Simulation summary

## ThCaBr6 (space group Pmma)
r2SCAN+rVV10 results
net magnetic moment per formula unit: 0.00 μB

## WMo3Ni4O16 (space group C2)
DFT-r2SCAN results
remark: another spin order may be lower
total magnetic moment: 8.00 μB/formula unit

## Sc2GeC (space group P6_3/mmc)
DFT-r2SCAN results
net moment: 0.00 μB per formula unit

## MnAgAs (space group P4/nmm)
DFT-r2SCAN results
net moment per formula unit: 0.00 μB

## MnZn4Se4Te (space group I-4)
r2SCANh results
remark: another spin order may be lower
total magnetic moment: 5.0 μB per formula unit

## Hf3Te2 (space group P-3m1)
r2SCAN+rVV10 results
net magnetic moment per formula unit: 0.00 μB

## GaRh3La2 (space group R-3m)
r2SCAN+rVV10 results
total spin moment: 0.00 μB/formula unit

## MoLa2O6 (space group I-42m)
DFT-r2SCAN results
net magnetic moment: 0.00 μB/formula unit

## VNb4S8 (space group P6_3/mmc)
DFT-r2SCAN results
total spin moment: 1.85 μB per formula unit

## Li6Ni13Si6O32 (space group C2/m)
r2SCAN+U results
remark: the magnetic order is undecided
magnetic moment: 18.00 μB/formula unit

## HfVTe4 (space group P2/m)
r2SCAN+rVV10 results
net magnetic moment: 1.5 μB/formula unit

## La2NiTiO6 (space group R-3)
r2SCAN+U results
total magnetic moment: 0.00 μB per formula unit

## RaO2 (space group I4/mmm)
DFT-r2SCAN results
total magnetic moment per formula unit: 0.00 μB

## Cu3VY2 (space group R-3m)
DFT-r2SCAN results
remark: another spin order may be lower
magnetic moment: 3.76 μB per formula unit

## Sn4Pt3CuTe4 (space group P1)
rev-vdW-DF2 results
total magnetic moment: 0.00 μB per formula unit

## FeMnNa2F7 (space group Imma)
PBE+U results
total magnetic moment per formula unit: 0.00 μB

## SnIn2Ti (space group I4/mmm)
DFT-r2SCAN results
remark: the magnetic order is undecided
net moment: 0.00 μB/formula unit

## Sn2ZnAgTa2TiGe (space group P4)
DFT-r2SCAN results
magnetic moment: 0.22 μB/formula unit

## FeNiCsF6 (space group Imma)
r2SCAN+U results
total magnetic moment: 3.00 μB/formula unit

## Fe3W2Si (space group P6_3/mmc)
DFT-r2SCAN results
magnetic moment: 7.35 μB/formula unit

## ThTa2O7 (space group C2/m)
DFT-r2SCAN results
net magnetic moment: 0.00 μB per formula unit

## NaLi2PO4 (space group I-42m)
DFT-HSE06 results
total spin moment: 0.00 μB/formula unit

## BaIrGeO6 (space group P312)
optB88-vdW results
remark: other calculations of this phase find no net moment
total magnetic moment: 1.45 μB/formula unit

## MnFe2Ge (space group Fm-3m)
DFT-r2SCAN results
net moment per formula unit: 0.00 μB

## ScHfN2 (space group R-3m)
DFT-r2SCAN results
total magnetic moment per formula unit: 0.00 μB

## WVS3Se (space group P3m1)
rVV10 results
remark: another spin order may be lower
net moment: 0.85 μB/formula unit

## Ir3Ca2Si (space group P6_3/mmc)
DFT-r2SCAN results
magnetic moment: 0.00 μB per formula unit

## FeRh4Si2 (space group R-3m)
DFT-PBEsol results
total magnetic moment: 4.05 μB per formula unit

## Mg2ThC2 (space group P-3m1)
HSE06+D3 results
magnetic moment per formula unit: 0.00 μB

## marcasite-type RuAs2 (space group Pnnm)
DFT-r2SCAN results
net magnetic moment: 0.00 μB/formula unit

## FeNiB (space group Ima2)
PW91 results
net magnetic moment per formula unit: 1.96 μB

## PdPtCoCu (space group Pmmm)
PBEsol+SOC results
remark: another spin order may be lower
magnetic moment per formula unit: 2.57 μB